Calculated properties

Within DFT (r2SCAN), neutral interstitial Si in ordered Ge3.5Si3.5C [Cm] (32-atom cell) is found to have a maximum displacement of a host atom from its unrelaxed position of 1.749 Å.
Within DFT (r2SCAN), neutral interstitial Ge in GePRu2Sr [I4mm] (25-atom cell) is found to have a maximum displacement of a host atom from its unrelaxed position of 0.672 Å.